When B3 MgO is calculated with LDA, the conventional cell volume (8 atoms) is 93.75 Å³.